formula & space group & method & result \\
\hline
Sc2MnRu3 & P63/mmc & r2SCAN + spin-orbit coupling & orbital moments (spins along a, Sc) 0.001 μB \\
Nb5Cr4Ru & P4/mmm & r2SCAN + spin-orbit coupling & orbital moments (spins along c, Ru) 0.003 μB; orbital moments (spins along a, Ru) 0.003 μB \\
AlFe2Ni & P4/mmm, #123 & r2SCAN + spin-orbit coupling & orbital moments (spins along c, Ni) 0.018 μB; orbital moments (spins along a, Ni) 0.029 μB \\
GdInTe2 & R-3m, #166 & r2SCAN + spin-orbit coupling & orbital moments (spins along a, Gd) 0.025 μB \\
IrNi2Pt3 & Cmmm, #65 & r2SCAN + spin-orbit coupling & orbital moments (spins along a, Ir) 0.010 μB \\
Fe3NiAs8 & P2/m & r2SCAN + spin-orbit coupling & orbital moments (spins along b, Ni) 0.005 μB \\
MoRu3V2 & P4/mmm, #123 & r2SCAN + spin-orbit coupling & orbital moments (spins along c, V) 0.003 μB; orbital moments (spins along c, Mo) -0.005 μB; orbital moments (spins along a, V) -0.001 μB; orbital moments (spins along a, Mo) -0.002 μB \\
CuFePdRh & F-43m, #216 & r2SCAN + spin-orbit coupling & orbital moments (spins along a, Fe) 0.050 μB; orbital moments (spins along a, Rh) 0.034 μB; orbital moments (spins along a, Pd) 0.021 μB \\
AuFeI5Na & C2/c, #15 & r2SCAN + spin-orbit coupling & orbital moments (spins along b, Fe) 0.118 μB \\
CuCrS2 & P3m1 & r2SCAN + spin-orbit coupling & orbital moments (spins along a, Cr) -0.022 μB \\
Co2Ge2MgSr & P-3m1, #164 & r2SCAN + spin-orbit coupling & orbital moments (spins along a, Co) 0.072 μB \\
CoGeNi & P63/mmc, #194 & r2SCAN + spin-orbit coupling & orbital moments (spins along c, Co) 0.060 μB; orbital moments (spins along a, Co) 0.060 μB \\
FeGeNb & P-62m, #189 & r2SCAN + spin-orbit coupling & orbital moments (spins along c, Nb) 0.002 μB; orbital moments (spins along c, Fe) 0.070 μB \\
Fe2In3Sr & Cmcm, #63 & r2SCAN + spin-orbit coupling & orbital moments (spins along a, Fe) 0.066 μB \\
Y2CoAu & Amm2 & r2SCAN + spin-orbit coupling & orbital moments (spins along a, Co) 0.063 μB; orbital moments (spins along c, Co) 0.101 μB \\
CuFe4Mo & F-43m, #216 & r2SCAN + spin-orbit coupling & orbital moments (spins along a, Mo) -0.018 μB; orbital moments (spins along a, Fe) 0.037 μB; orbital moments (spins along a, Cu) 0.004 μB \\
FeGe2LaRu & I-4m2, #119 & r2SCAN + spin-orbit coupling & orbital moments (spins along [1 0 0.01], Fe) 0.078 μB; orbital moments (spins along [1 0 0.01], Ru) 0.004 μB \\
CuMnOSe & P4/nmm, #129 & r2SCAN + spin-orbit coupling & orbital moments (spins along [110], Cu) 0.021 μB \\
AgInNi4 & F-43m, #216 & r2SCAN + spin-orbit coupling & orbital moments (spins along a, Ni) 0.041 μB \\
Cr4CuInS8 & F-43m, #216 & r2SCAN + spin-orbit coupling & orbital moments (spins along c, Cu) 0.002 μB; orbital moments (spins along a, Cu) 0.002 μB \\
C15 Co2Zr & - & r2SCAN + spin-orbit coupling & orbital moments (spins along a, Zr) -0.015 μB; orbital moments (spins along a, Co) 0.072 μB \\
Co2Mn & P-3m1, #164 & r2SCAN + spin-orbit coupling & orbital moments (spins along c, Co) 0.073 μB; orbital moments (spins along a, Co) 0.069 μB \\
Rh3VZn2 & P4/mmm, #123 & r2SCAN + spin-orbit coupling & orbital moments (spins along b, V) 0.014 μB \\
BaBiFeO6Sr & F-43m, #216 & r2SCAN + spin-orbit coupling & orbital moments (spins along a, Fe) 0.014 μB \\
CuIn4MnS8 & R3m, #160 & r2SCAN + spin-orbit coupling & orbital moments (spins along c, Cu) 0.019 μB; orbital moments (spins along a, Cu) 0.023 μB \\
FePt9V2 & P4/mmm, #123 & r2SCAN + spin-orbit coupling & orbital moments (spins along c, V) 0.066 μB; orbital moments (spins along a, V) 0.047 μB \\
Na2CoGa2O6 & C2/m & r2SCAN + spin-orbit coupling & orbital moments (spins along [0.17 0 1], Co) 0.014 μB; orbital moments (spins along [1 0 0.13], Co) 0.050 μB \\
Sc3Co2Ge3 & Cmcm & r2SCAN + spin-orbit coupling & orbital moments (spins along b, Co) 0.055 μB; orbital moments (spins along c, Co) 0.046 μB \\
CoMn3Sc2 & C2/m, #12 & r2SCAN + spin-orbit coupling & orbital moments (spins along b, Sc) -0.002 μB \\
FePd3Au & C2/c & r2SCAN + spin-orbit coupling & orbital moments (spins along [1 0 0.87], Au) 0.024 μB; orbital moments (spins along b, Au) 0.023 μB \\
Co12Ni17 & I-43m, #217 & r2SCAN + spin-orbit coupling & orbital moments (spins along a, Co) 0.062 μB \\
Co2Zn9Zr3 & Immm, #71 & r2SCAN + spin-orbit coupling & orbital moments (spins along c, Co) 0.085 μB; orbital moments (spins along b, Co) 0.079 μB \\